Computed values

[PBEsol, harmonic, at constant volume] WGe2 in Pnma, element: Ge: harmonic heat capacity at 298 K by PBEsol = 69.6 J/(mol K)
[PBEsol, quasi-harmonic to first order, at constant pressure, with the electrons' part, if any] Ac4Pb3 in I-43d: heat capacity at constant pressure at 300 K by PBEsol = 177.1 J/(mol K)